Simulation summary

Formula & Space group & Functional & Result \\
\hline
InP & - & PET-OMat-S (machine-learned potential) & conventional cell volume 211.7 Å³; number of formula units Z 4 \\
Br$_3$TlV & P6$_3$/mmc & r2SCAN+U+rVV10 & conventional cell volume 283.6 Å³; number of formula units Z 2; volume per atom 28.36 Å³ \\
CoTi & R$\bar{3}$m & PBEsol & conventional cell volume (hexagonal axes, Z = 3) 77.76 Å³ \\
Si2(CN2)N2 & C2 & r2SCAN+rVV10 & conventional cell volume (Z = 4) 355.6 Å³ \\
P$_2$Re$_2$Sr & I4/mmm & r2SCAN & conventional cell volume 190.9 Å³; number of formula units Z 2 \\
CaMgPb & Pnma & r2SCAN & conventional cell volume 333.0 Å³; number of atoms in the cell 12 \\
chalcopyrite CuGaS$_2$ & - & PET-OMat-S (machine-learned potential) & conventional cell volume 305.7 Å³; number of atoms in the cell 16 \\
AlGa$_3$N$_4$ & Pm & r2SCAN & conventional cell volume 89.04 Å³; number of formula units Z 1 \\
CaPb2AsBi & P3m1 & PBEsol & conventional cell volume 157.7 Å³; number of formula units Z 1; volume per atom 31.55 Å³ \\
Sr2Rh4InGe3 & P-4m2 & r2SCAN & conventional cell volume (Z = 1) 194.3 Å³ \\
AlAs$_2$GaIn$_2$Sb$_2$ & P1 & PBEsol & conventional cell volume 225.9 Å³; number of formula units Z 1 \\
palmierite-type Ba3Nb2O8 & R-3m & r2SCAN & conventional cell volume (hexagonal axes, Z = 3) 679.8 Å³ \\
In$_2$Te$_5$ & Cmc2$_1$ & rev-vdW-DF2 & conventional cell volume 972.8 Å³; number of formula units Z 4 \\
Mg$_2$Rb$_2$S$_3$ & C2/m & r2SCAN+rVV10 & conventional cell volume 380.4 Å³; number of formula units Z 2; volume per atom 27.17 Å³ \\
Al$_2$Ru & Pnma & HSE06 & conventional cell volume 164.9 Å³; number of atoms in the cell 12 \\
wurtzite CdSe & P6$_3$mc & HSE06+D3 & conventional cell volume (4 atoms) 110.9 Å³ \\
Ag$_{10}$HfTi & I4/mmm & HSE06 & conventional cell volume (24 atoms) 431.1 Å³; volume per atom 17.96 Å³ \\
B2 OsSi & - & PBE & conventional cell volume 25.88 Å³; number of atoms in the cell 2 \\
MnNa$_2$SnTe$_4$ & Cm & MACE-MPA-0 (machine-learned potential) & conventional cell volume 484.1 Å³; number of atoms in the cell 16 \\
C$_8$Hf$_2$Ta$_3$V$_3$ & Pm & PET-OMAD-S (machine-learned potential) & conventional cell volume 168.5 Å³; number of atoms in the cell 16; volume per atom 10.53 Å³ \\
CaFe$_2$HfO$_6$ & R32 & PBEsol & conventional cell volume (hexagonal axes, Z = 3) 305.1 Å³ \\
LuO$_3$Y & Cm & MACE-MPA-0 (machine-learned potential) & conventional cell volume 272.7 Å³; number of formula units Z 4 \\
AsCu$_2$LaP & Fmm2 & r2SCAN & conventional cell volume (20 atoms) 357.4 Å³ \\
Ba$_3$La$_4$O$_9$ & Cc & HSE06 & conventional cell volume (Z = 4) 1129 Å³ \\